Simulation summary

cubic Fe3Si [Fm-3m]; WC; magnetic moment 4.49 μB per formula unit
trigonal Zn3CuCdMgO6 [P3]; r2SCAN+D3(BJ) (remark: another spin order may be lower); net moment 1.00 μB per formula unit
orthorhombic IrRhGe2 [Pmn21]; DFT-r2SCAN; total spin moment per formula unit 0.00 μB
NbCoRuPt [Pmmm]; DFT-r2SCAN; total magnetic moment 0.00 μB per formula unit
PbPuO4 [Pbcm]; DFT-r2SCAN; magnetic moment 2.00 μB per formula unit
orthorhombic W2TiO6 [Cmmm]; r2SCAN+U; net moment 0.00 μB per formula unit
rhombohedral Cd4HgTe5 [R3m]; r2SCANh; net moment per formula unit 0.00 μB
orthorhombic InLa6Si2 [Immm]; DFT-r2SCAN (remark: the magnetic order is undecided); magnetic moment per formula unit 0.73 μB
orthorhombic RhTiSi [Pnma]; DFT-r2SCAN; magnetic moment 0.00 μB per formula unit
tetragonal Co4La3Ge4 [I4/mmm]; DFT-r2SCAN; magnetic moment 0.00 μB/formula unit
triclinic UBaO2Br5F [P1]; DFT-r2SCAN; net moment per formula unit 0.00 μB
hexagonal VRbI3 [P63/mmc]; B3LYP (remark: not the ground state); net magnetic moment 3.0 μB/formula unit
tetragonal CoBa3N2O [P4/mmm]; DFT-HSE06 (remark: other calculations of this phase find no net moment); magnetic moment 3.00 μB per formula unit
tetragonal Mn2LiCsSb2 [P4mm]; r2SCAN+rVV10; net moment 0.00 μB per formula unit
CoPtNi2 [I-4m2]; rev-vdW-DF2; total magnetic moment per formula unit 3.34 μB
orthorhombic CdSr2SbP [Cmc21]; DFT-r2SCAN; magnetic moment per formula unit 0.00 μB
rhombohedral MnZnO3 [R-3]; PBE+U; net moment 3.0 μB per formula unit
rhombohedral MnKP3O9 [R3]; r2SCAN+U; magnetic moment 0.00 μB per formula unit
tetragonal TlSc2LaN [P4/mmm]; DFT-r2SCAN; magnetic moment 0.00 μB/formula unit
Bi2ThO4Se [P4/mmm]; r2SCAN+D4; total magnetic moment per formula unit 0.00 μB
orthorhombic Al4InSb5 [Imm2]; r2SCAN+rVV10; total spin moment 0.00 μB per formula unit
CoNiCuIn [Pmmm]; r2SCAN+rVV10 (remark: another spin order may be lower); total magnetic moment 1.55 μB/formula unit
rhombohedral Mg4KP3 [R-3m]; DFT-r2SCAN; magnetic moment 0.00 μB per formula unit
orthorhombic LuGeF7 [P212121]; DFT-r2SCAN; total magnetic moment 0.00 μB per formula unit